DFT results

We ran PET-OMat-S (machine-learned potential) on Fe$_2$S$_3$ [P2$_1$/m, monoclinic] and found that its lowest optical phonon at the zone centre (negative if imaginary) is 118.7 cm⁻¹.

We ran r²SCAN+D3(BJ) on Ti$_2$SSe$_3$ [Pm, monoclinic] and found that its lowest optical phonon at the zone centre (negative if imaginary) is -44.58 cm⁻¹.

When In$_6$P$_5$Sb [P3m1, trigonal] is calculated with PET-OMat-S (machine-learned potential), the lowest optical phonon at the zone centre (negative if imaginary) is 27.44 cm⁻¹, the mean lattice thermal conductivity at 300 K is 8.643 W/(m K), the lattice thermal conductivity across the c axis at 300 K is 10.38 W/(m K), the lattice thermal conductivity along the c axis at 300 K is 5.176 W/(m K) and the mean lattice thermal conductivity at 300 K with a single isotope of each element is 8.671 W/(m K).

We ran MACE-MPA-0 (machine-learned potential) on W$_2$RuAl$_3$ [P6$_3$/mmc, hexagonal] and found that its lowest optical phonon at the zone centre (negative if imaginary) is 70.90 cm⁻¹.

We ran HSE06 on BaAlGeF [P4/nmm, tetragonal] and found that its lowest optical phonon at the zone centre (negative if imaginary) is 55.30 cm⁻¹.

When LiSb$_3$O$_4$Cl$_2$ [Amm2, orthorhombic] (+2% biaxial strain in the (100) plane) is calculated with MACE-MPA-0 (machine-learned potential), the lowest optical phonon at the zone centre (negative if imaginary) is 36.99 cm⁻¹.

We ran r²SCAN on ZrNb$_4$ [R-3m, rhombohedral] and found that its lowest optical phonon at the zone centre (negative if imaginary) is 108.3 cm⁻¹.

When LiVF$_6$ [C2/m, monoclinic] is calculated with r²SCAN+D3(BJ), the lowest optical phonon at the zone centre (negative if imaginary) is -44.27 cm⁻¹, the mean electronic relative permittivity is 2.480 and the long-wavelength refractive index (mean over directions) is 1.575.

When Rb$_2$HOBr [P2$_1$/m, monoclinic] is calculated with r²SCAN, the lowest optical phonon at the zone centre (negative if imaginary) is 37.01 cm⁻¹, the mean electronic relative permittivity is 2.413 and the long-wavelength refractive index (mean over directions) is 1.553.

When Cu$_2$SnSeTe$_2$ [Cmc2$_1$, orthorhombic] is calculated with PET-OMat-S (machine-learned potential) (remark: metallic, and in good metals electrons carry most of the heat; the lattice part leaves out scattering by electrons, so may be too high), the lowest optical phonon at the zone centre (negative if imaginary) is 32.50 cm⁻¹, the mean lattice thermal conductivity at 300 K is 3.523 W/(m K) and the mean lattice thermal conductivity at 300 K with a single isotope of each element is 3.564 W/(m K).

We ran PBEsol+SOC on L12 TaRh$_3$ (-3.6% uniaxial strain along [110]) and found that its lowest optical phonon at the zone centre (negative if imaginary) is 127.5 cm⁻¹.

We ran PET-OMat-S (machine-learned potential) on Sn$_2$Mo$_2$CGe$_3$ [Pmm2, orthorhombic] and found that its lowest optical phonon at the zone centre (negative if imaginary) is -76.20 cm⁻¹.